Computed values

Crystal & Symmetry & Case & Theory & Remark & Result \\
\hline
KCdTlCl6 & P312 & - & GW (G0W0@HSE06) & - & theoretical band-gap energy 5.22 eV \\
Ta2PbC & P63/mmc & - & r²SCAN & - & shear modulus μ 72 GPa; tensile modulus 187 GPa \\
CoPd4Ni2Cu & P4mm & -1% biaxial strain in the (001) plane & HSE06 & doubtful: it relaxed to a cell whose proportions differ from the given one's by over 8% & density of states within about 0.2 eV of the Fermi energy 0.434 states/eV per atom; spin polarisation in the vicinity of the Fermi level -56.84 %; maximum local spin moment 2.299 μ_B; strain energy per atom 0.015 meV per atom; average in-plane stress (σ_xx + σ_yy)/2 (tensile > 0) 0.051 GPa \\
tin-germanium-tellurium-selenium glass (15 at.% Sn, 35 at.% Ge, 35 at.% Te and 15 at.% Se) & - & - & r²SCAN & a learned potential made the glass & ε_s 34.7 \\